First-principles data

## Zr3AlN(021) covered by TaTe2(20-1)
r2SCAN+rVV10 results
work of separation: 1.72 J/m²
shortest distance across: 2.73 Å
contact potential: 0.86 eV

## PbSi5 (C2/m), +1.2% equibiaxial strain in (001)
DFT-r2SCAN results
remark: without LO-TO splitting
highest zone-center phonon: 492 cm⁻¹